Calculated properties

LDA gives PdIn7Sb8 in P-4m2 (far pair) (remark: doubtful: it includes the strain energy of another functional's geometry) a pair interaction energy E_int (negative values indicate attraction) of 0.019 eV.
r2SCAN predicts that CoFeAlS4 in P4122 has an electric field gradient (EFG) V_zz at aluminum nuclei of -0.54 ×10²¹ V/m², an Al-site field-gradient asymmetry parameter of 0.67, a magnitude of C_Q(Al) of 1.92 MHz and a highest nuclear quadrupole resonance frequency of aluminum of 0.536 MHz.